We ran DFT (PBEsol) on rock-salt NaCl [Fm-3m] and found that its cell volume is 174.6 Å³ and its number of atoms in the cell is 8. We ran DFT (PBEsol) on ScAlN2 [P4/mmm] and found that its unit cell volume (4 atoms) is 39.68 Å³. When Zn<sub>2</sub>In<sub>2</sub>Ga<sub>15</sub> [#166] is calculated with r2SCAN meta-GGA, the volume of the unit cell (hexagonal axes) is 1119 Å³ and the number of atoms in the cell is 57. We ran PET-OMAD-S (machine-learned potential) on ordered CdS<sub>0.5</sub>Te<sub>0.5</sub> [#156] and found that its unit cell volume is 233.8 Å³ and its number of atoms in the cell is 8. When Y3Ni7B2 [P63/mmc] is calculated with r2SCAN meta-GGA, the unit cell volume (Z = 2) is 314.6 Å³. When RbAg(NO<sub>3</sub>)<sub>2</sub> [#14] is calculated with r2SCAN meta-GGA, the volume of the unit cell is 582.4 Å³ and the number of atoms in the cell is 40. When RbLiAgF<sub>6</sub> [#163] is calculated with DFT (PBEsol), the unit cell volume is 295.9 Å³ and the number of atoms in the cell is 18. When PtAu<sub>4</sub> [#87] is calculated with EAM (force field), the unit cell volume (10 atoms) is 173.9 Å³ and the volume per atom is 17.39 Å³.